HfSe3(101) on a HfGeTe4(010) substrate | r²SCAN+rVV10 | work of separation: 0.19 J/m^2 | shortest film–substrate distance: 3.00 Å | interface dipole potential: 0.36 eV
Bi(0001) in contact with CrB-type TaB(111) | r²SCAN+rVV10 | work of separation: 1.20 J/m^2 | adhesion energy Wad (capped at twice the metal's surface energy): 0.62 J/m^2 | Young contact angle θY: 0 ° | metal–substrate distance: 2.39 Å
Ca2Sn(001) on a polar orthorhombic ZrO2(100) substrate | r²SCAN+rVV10 | work of separation: 1.23 J/m^2 | shortest film–substrate distance: 2.24 Å | interface dipole potential: -0.976 eV
Sm(0001) on a Zr5Si3(10-11) substrate | r²SCAN+rVV10 | work of separation: 2.66 J/m^2 | shortest film–substrate distance: 2.84 Å | contact potential across the interface: -0.16 eV
LaPd3(100) on a Fe2B(101) substrate | r²SCAN+rVV10 | work of separation: 3.70 J/m^2 | shortest film–substrate distance: 2.23 Å | contact potential across the interface: 0.694 eV
AlInAs2(112) [zincblende (110)] on a Ba2ZnO3(001) substrate, fit 3 | r²SCAN+rVV10 | work of separation: 1.45 J/m^2 | shortest film–substrate distance: 1.75 Å | interface dipole potential: 2.13 eV
Cmc21 HfGeTe4(010) on F-43m BN(110) | r²SCAN+rVV10 | work of separation: 0.25 J/m^2 | shortest film–substrate distance: 2.98 Å | interface dipole potential: -0.29 eV
Ta(110) in contact with HfO2(001) (baddeleyite type) | r²SCAN+rVV10 (remark: this method failed a lab check: a work of adhesion's change between two substrates) | work of separation: 2.44 J/m^2 | adhesion energy Wad (capped at twice the metal's surface energy): 2.44 J/m^2 | Young contact angle θY: 98 °
R-3m Ca2AsI(10-14) on P4mm PbTiO3(100) | r²SCAN+rVV10 | work of separation: 1.02 J/m^2 | shortest film–substrate distance: 2.29 Å | interface dipole potential: 0.545 eV
stack of two Nb2PdS6 monolayers | r²SCAN+rVV10 (remark: this method failed a lab check: work of separation) | work of separation: 0.347 J/m^2
Ta(110) on a ZnSnF6(01-12) substrate | r²SCAN+rVV10 (remark: this method failed a lab check: work of separation) | work of separation: 2.23 J/m^2
TlAgTe(100) on a CdAs2(100) substrate | r²SCAN+rVV10 | work of separation: 0.838 J/m^2 | shortest film–substrate distance: 2.84 Å | interface dipole potential: -0.383 eV
Fm-3m HoS(100) on I-42d CuAlTe2(001) | r²SCAN+rVV10 (remark: this method failed a lab check: work of separation) | work of separation: 0.877 J/m^2
RuAl(110) on an AlAs(110) substrate | r²SCAN+rVV10 (remark: this method failed a lab check: work of separation) | work of separation: 2.32 J/m^2
HfO2(010) (Pbca) on a polar orthorhombic ZrO2(100) substrate | r²SCAN+rVV10 | work of separation: 3.61 J/m^2 | shortest film–substrate distance: 2.03 Å | interface dipole potential: -0.14 eV
Ag(110) on a ZrGeTe4(010) substrate | r²SCAN+rVV10 (remark: this method failed a lab check: work of separation) | work of separation: 0.724 J/m^2
Pm-3n Mo3Ga(110) on Pm-3m ScRh3(110) | r²SCAN+rVV10 | work of separation: 5.74 J/m^2 | shortest film–substrate distance: 2.51 Å | contact potential across the interface: -0.362 eV
SrMg2As2(0001) on a Bi2S3(100) substrate | r²SCAN+rVV10 | work of separation: 0.51 J/m^2 | shortest film–substrate distance: 2.47 Å | interface dipole potential: -0.36 eV
BeO(10-10) on a SrGeTeO6(11-20) substrate | r²SCAN+rVV10 | work of separation: 1.06 J/m^2 | shortest film–substrate distance: 1.62 Å | interface dipole potential: 0.772 eV
I4/mmm Bi2O2Se(101) on P-3m1 MgAl2C2(0001) | r²SCAN+rVV10 | work of separation: 0.80 J/m^2 | shortest film–substrate distance: 1.85 Å
IrO2(101) on a PrHg(111) substrate, fit 3 | r²SCAN+rVV10 | work of separation: 5.13 J/m^2 | shortest film–substrate distance: 2.23 Å | contact potential across the interface: 2.67 eV
Im-3m Na(100) on Pm-3m NdHg(100) | r²SCAN+rVV10 | work of separation: 1.14 J/m^2 | shortest film–substrate distance: 3.04 Å | contact potential across the interface: -1.54 eV
CdGeAs2(100) on a MgSe(100) substrate | r²SCAN+rVV10 | work of separation: 0.411 J/m^2 | shortest film–substrate distance: 2.49 Å | interface dipole potential: 0.642 eV
P-62m Pd2Si(11-21) on R3m GeTe(11-20) | r²SCAN+rVV10 (remark: this method failed a lab check: work of separation) | work of separation: 1.15 J/m^2